With PBE+U, we obtain for Cs3NaFe2F8 (space group C2) a cell volume V of 536.5 Å³ and a number of formula units Z of 2.
With r²SCAN+U+rVV10, we obtain for MnO(SeO4) (space group C2/c) a cell volume V of 329.8 Å³ and a number of formula units Z of 4.
With PBE, we obtain for InGaAl2P4 (space group Cm) a cell volume V of 354.1 Å³ and a number of atoms in the cell of 16.
With RPBE, we obtain for MgCdSe2 (space group R3m) a cell volume V (hexagonal axes) of 360.4 Å³ and a number of atoms in the cell of 12.
With PET-OMAD-S (machine-learned potential), we obtain for Ta2W (space group P4/mmm) a cell volume V of 101.5 Å³, a number of atoms in the cell of 6 and a volume per atom of 16.92 Å³.
Calculations on AlGaO2 (space group Imm2) with r2SCAN yield a cell volume V of 104.5 Å³ and a number of atoms in the cell of 8.
Calculations on InAl3As2P2 (space group P3m1) with AM05 yield a cell volume V (8 atoms) of 183.6 Å³ and a volume per atom of 22.95 Å³.
Calculations on ScPt (space group Cmcm) with r2SCAN yield a cell volume V of 148.6 Å³ and a number of formula units Z of 4.
Calculations on In2O3 (space group P-4m2) with SevenNet-l3i5 (machine-learned potential) yield a cell volume V (5 atoms) of 73.61 Å³ and a volume per atom of 14.72 Å³.
Calculations on LaYGaIn (space group F-43m) with PBEsol yield a cell volume V of 411.8 Å³ and a number of atoms in the cell of 16.
Calculations on Ge3TiO8 (space group C2/m) with MACE-MPA-0+D3(BJ) (machine-learned potential) yield a cell volume V (24 atoms) of 234.3 Å³.
Calculations on RhPt2Sn (space group P4/mmm) with HSEsol yield a cell volume V (Z = 1) of 61.20 Å³.